DFT results

AlGa3In2As6 [Cm, no. 8] by r2SCAN -> unit cell volume (24 atoms) 589.2 Å³, volume per atom 24.55 Å³
Cu2Pd4B [C2/m, no. 12] by r2SCAN -> unit cell volume (14 atoms) 185.4 Å³
GaInTe3 [R32, no. 155] by r2SCAN+D3(BJ)-ATM -> unit-cell volume (hexagonal axes) 897.1 Å³, number of atoms in the cell 30
Fe2K2Ge2O7 [Cm, no. 8] by PBE+U -> volume of the conventional unit cell (26 atoms) 342.2 Å³